Computed values

Formula; Space group; System; experiment; Functional; Remark; Result
AgSnIrS3; Cmcm; -; -; DFT (r2SCAN); -; "E_above_hull 84 meV/atom; cohesion energy 4.07 eV per atom; total DOS at the Fermi energy 0.06 per eV per atom; Sommerfeld constant without mass enhancement 0.84 mJ/(mol K²); theoretical density 6.76 g/cm3; formation energy with SOC -0.378 eV per atom"
C2HfZr; #123; -; -; DFT (r2SCAN); -; "vibrational contribution to the entropy at 50 K 3.2 J/(mol K); vibrational contribution to the entropy at 100 K 16.4 J/(mol K); vibrational contribution to the entropy at 200 K 46.8 J/(mol K); vibrational contribution to the entropy at 298 K 73.6 J/(mol K); vibrational contribution to the entropy at 600 K 133.2 J/(mol K); vibrational contribution to the entropy at 1000 K 181.6 J/(mol K)"
CaRh3Ta2; #123; -; -; DFT (r2SCAN); -; "E_above_hull 66 meV/atom; cohesion energy 6.18 eV per atom; total DOS at the Fermi energy 0.89 per eV per atom; Sommerfeld constant without mass enhancement 12.54 mJ/(mol K²); theoretical density 11.1 g/cm3; formation energy with SOC -0.463 eV per atom"
silver(II) fluoride (AgF2); #60; -; -; r²SCAN+rVV10; -; "vibrational contribution to the entropy at 50 K 9.9 J/(mol K); vibrational contribution to the entropy at 100 K 29.1 J/(mol K); vibrational contribution to the entropy at 200 K 63.3 J/(mol K); vibrational contribution to the entropy at 298 K 88.5 J/(mol K); vibrational contribution to the entropy at 600 K 137.7 J/(mol K); vibrational contribution to the entropy at 1000 K 175.2 J/(mol K)"
NiPtScZn; #22; -; -; PBEsol+DMFT; -; electronic specific heat coefficient 3.852 mJ/(mol K²)
B2O6PbTi; #148; -; -; r²SCAN+rVV10, harmonic, at constant volume; -; r2SCAN harmonic phonon heat capacity at 298 K 162 J/(mol K)
Cs3F7Ga; #127; -; -; DFT (r2SCAN); -; "E_above_hull 58 meV/atom; cohesion energy 3.73 eV per atom; total DOS at the Fermi energy 0.88 per eV per atom; Sommerfeld constant without mass enhancement 22.8 mJ/(mol K²); theoretical density 4.59 g/cm3"
copper metavanadate (CuV2O6); #2; -; -; DFT (r2SCAN); -; "vibrational contribution to the entropy at 50 K 12.6 J/(mol K); vibrational contribution to the entropy at 100 K 43.2 J/(mol K); vibrational contribution to the entropy at 200 K 109.8 J/(mol K); vibrational contribution to the entropy at 298 K 167.4 J/(mol K); vibrational contribution to the entropy at 600 K 297.0 J/(mol K); vibrational contribution to the entropy at 1000 K 404.1 J/(mol K)"
B2MgRu5Zr2; #127; -; -; DFT (r2SCAN); -; "E_above_hull 17 meV/atom; cohesion energy 6.22 eV per atom; total DOS at the Fermi energy 0.76 per eV per atom; Sommerfeld constant without mass enhancement 17.9 mJ/(mol K²); theoretical density 8.95 g/cm3"
Al4O9V2; #165; -; -; harmonic phonons in HSE06 (with PBEsol+U's Born charges); -; "lattice vibrational entropy at 298 K from HSE06 harmonic phonons 184 J/(mol K); heat capacity at 298 K in the harmonic approximation (HSE06) 253 J/(mol K); upper-to-lower edge frequency ratio of the lowest phonon band gap (HSE06, 1 if no gap) 1; highest zone-centre mode wavenumber from HSE06 neglecting LO/TO splitting 825 1/cm; HSE06 most negative phonon frequency (0 if no imaginary modes) 0 1/cm; minimum Γ-point optical mode frequency with the HSE06 hybrid functional (imaginary modes negative) 112 1/cm"
B6Mg2Mn; #55; -; -; DFT (r2SCAN); -; "E_above_hull 0.0 meV/atom; cohesion energy 5.13 eV per atom; total DOS at the Fermi energy 0.09 per eV per atom; Sommerfeld constant without mass enhancement 1.98 mJ/(mol K²); theoretical density 3.47 g/cm3"
Li3NdSb2; #164; -; -; DFT (r2SCAN); 4f levels left out; "E_above_hull 0.0 meV/atom; total DOS at the Fermi energy 0.016 per eV per atom; Sommerfeld constant without mass enhancement 0.24 mJ/(mol K²); theoretical density 5.05 g/cm3; formation energy with SOC -0.996 eV per atom"
La2Ni2O12PbRu2Sr; #146; temperature: 300; -; self-consistent phonons (a learned potential corrected by r²SCAN, on DFT's structure as the potential relaxed it when warm); -; "SCPH phonon free energy at 300 K using a machine-learned potential corrected to r2SCAN 22.1 meV/atom; SCPH vibrational entropy S_vib at 300 K (r2SCAN-corrected potential) 464 J/(mol K); minimum T with no imaginary phonon modes (SCPH + r²SCAN-corrected MLIP) 0.0 K; anharmonicity measure σ^A at 300 K without zero-point motion (SCPH, r2SCAN-corrected potential) 0.22"
AlHf3N; #63; -; AlHf3N (phase not stated): density = 11.2 g/cm³ (ceramic); DFT (r2SCAN); -; "E_above_hull 0.0 meV/atom; cohesion energy 6.54 eV per atom; total DOS at the Fermi energy 0.46 per eV per atom; Sommerfeld constant without mass enhancement 5.45 mJ/(mol K²); theoretical density 11.52 g/cm3; formation energy with SOC -1.054 eV per atom"
ScTa4Fe5; P4/mmm; -; -; DFT (r2SCAN); -; "E_above_hull 68 meV/atom; cohesion energy 5.96 eV per atom; total DOS at the Fermi energy 0.72 per eV per atom; Sommerfeld constant without mass enhancement 16.9 mJ/(mol K²); theoretical density 11.96 g/cm3; formation energy with SOC -0.053 eV per atom"
C2LuO6Tl; #15; -; -; DFT (r2SCAN); -; "vibrational contribution to the entropy at 50 K 40 J/(mol K); vibrational contribution to the entropy at 100 K 94 J/(mol K); vibrational contribution to the entropy at 200 K 177 J/(mol K); vibrational contribution to the entropy at 298 K 237 J/(mol K); vibrational contribution to the entropy at 600 K 367 J/(mol K); vibrational contribution to the entropy at 1000 K 480 J/(mol K)"
Ni5PTl; #123; -; -; PBEsol+DMFT; -; electronic specific heat coefficient 4.970 mJ/(mol K²)
Cu4Ti3; #139; -0.5% uniaxial deformation along [001]; -; PBEsol+DMFT; -; electronic specific heat coefficient 15.764 mJ/(mol K²)
VSe2; P63/mmc; -; -; PBEsol+DMFT; -; electronic specific heat coefficient 12.795 mJ/(mol K²)
Cu2IrNi; #99; -; -; DFT (r2SCAN); -; "E_above_hull 83 meV/atom; cohesion energy 4.82 eV per atom; total DOS at the Fermi energy 0.52 per eV per atom; Sommerfeld constant without mass enhancement 4.88 mJ/(mol K²); theoretical density 12.99 g/cm3; formation energy with SOC 0.066 eV per atom"
CrCsP2S7; #5; -; -; DFT (r2SCAN); -; "vibrational contribution to the entropy at 50 K 52 J/(mol K); vibrational contribution to the entropy at 100 K 120 J/(mol K); vibrational contribution to the entropy at 200 K 236 J/(mol K); vibrational contribution to the entropy at 298 K 324 J/(mol K); vibrational contribution to the entropy at 600 K 499 J/(mol K); vibrational contribution to the entropy at 1000 K 636 J/(mol K)"
Si2Ta2W; #127; -; -; DFT (r2SCAN); -; "E_above_hull 64 meV/atom; cohesion energy 7.10 eV per atom; total DOS at the Fermi energy 0.47 per eV per atom; Sommerfeld constant without mass enhancement 5.60 mJ/(mol K²); theoretical density 13.19 g/cm3; formation energy with SOC -0.448 eV per atom"
Ca2CoNi3; C2/m; on the lattice of Ca2CoPt3; -; PBEsol+DMFT; -; electronic specific heat coefficient 43.308 mJ/(mol K²)
NiFe2(PO4)3; R-3c; -; -; r²SCAN+U; -; "heat capacity at constant volume (50 K) 43 J/(mol K); heat capacity at constant volume (100 K) 124 J/(mol K); heat capacity at constant volume (200 K) 238 J/(mol K); heat capacity at constant volume (298 K) 304 J/(mol K); heat capacity at constant volume (600 K) 394 J/(mol K); heat capacity at constant volume (1000 K) 427 J/(mol K)"
Ca2PdCuAl4; Amm2; -; -; DFT (r2SCAN); -; "E_above_hull 0.0 meV/atom; cohesion energy 3.85 eV per atom; total DOS at the Fermi energy 0.37 per eV per atom; Sommerfeld constant without mass enhancement 7.04 mJ/(mol K²); theoretical density 3.80 g/cm3"
Bi6FO8; #148; -; -; DFT (r2SCAN); -; "E_above_hull 112 meV/atom; cohesion energy 3.76 eV per atom; total DOS at the Fermi energy 0.24 per eV per atom; Sommerfeld constant without mass enhancement 8.5 mJ/(mol K²); theoretical density 9.10 g/cm3; formation energy with SOC -1.121 eV per atom"
Cu5Ni; #123; -; -; PBEsol+DMFT; -; electronic specific heat coefficient 8.586 mJ/(mol K²)
amorphous Zr36La26Si26Hf12 oxide; -; -; -; r²SCAN+rVV10; a learned potential made the glass; "phonon contribution to the entropy at 300 K 2.35 k_B per atom; phonon zero-point energy 73.3 meV/atom"
Co2MoPt; #119; -; -; PBEsol+DMFT; -; electronic specific heat coefficient 24.800 mJ/(mol K²)
Al4Co4La3; #217; -; -; DFT (r2SCAN); -; "E_above_hull 106 meV/atom; cohesion energy 4.39 eV per atom; total DOS at the Fermi energy 0.70 per eV per atom; Sommerfeld constant without mass enhancement 18.1 mJ/(mol K²); theoretical density 5.94 g/cm3"
Ga9LaRh2; #191; -; -; DFT (r2SCAN); -; "E_above_hull 97 meV/atom; cohesion energy 3.82 eV per atom; total DOS at the Fermi energy 0.41 per eV per atom; Sommerfeld constant without mass enhancement 11.8 mJ/(mol K²); theoretical density 7.41 g/cm3"
Bi3In12Zn; #123; -; -; DFT (r2SCAN); -; "E_above_hull 90 meV/atom; cohesion energy 2.26 eV per atom; total DOS at the Fermi energy 0.43 per eV per atom; Sommerfeld constant without mass enhancement 16.3 mJ/(mol K²); theoretical density 7.88 g/cm3; formation energy with SOC 0.057 eV per atom"